Calculated properties

GeRh₄Zn₃ (P4/mmm, No. 123) by r2SCAN, harmonic -> vibrational entropy S_vib at 298 K (r2SCAN) 254.4 J/(mol K), maximum Γ-point phonon frequency ω_max (r²SCAN, no non-analytic term correction) 261 cm⁻¹, r2SCAN imaginary soft-mode frequency (most negative value, 0 if none) 0 cm⁻¹, r2SCAN frequency of the lowest optical mode at Γ (negative values denote imaginary frequencies) 107 cm⁻¹, mode-averaged phonon frequency ω_avg from the r2SCAN meta-GGA 171 cm⁻¹, r2SCAN ZPE 31.9 meV atom⁻¹
AlPtRuTi (P4mm, No. 99) by r²SCAN -> S_298.15 124.20 J/(mol K)